formula, space group, system, method, result
Na3Li3MnBr8, R-3m, -, r2SCAN+U+rVV10, calculated least direct gap 4.31 eV
Sr₃Ga₃SbSi₂O₁₄, P321, gallium vacancy, r2SCAN with HSE06 band edges, transition level above valence band (+3/+2) 0.81 eV; transition level below conduction band (+3/+2) 4.70 eV; transition level above valence band (+2/+1) 1.49 eV; transition level below conduction band (+2/+1) 4.02 eV; transition level above valence band (-2/-3) 2.95 eV; transition level below conduction band (-2/-3) 2.56 eV